crystal & method & remark & Young's modulus of elasticity [GPa] & mean coordination & average bond length [Å] & formation energy E$_f$ [eV/atom] & scalar pressure [GPa] \\
\hline
non-crystalline Si$_{0.17}$C$_{0.63}$O$_{0.07}$H$_{0.13}$ (ρ = 2.606 g/cm³) & r2SCAN+rVV10 & a learned potential made the glass & 236.106 & 3.408 & 1.641 & 0.096 & 7.089 \\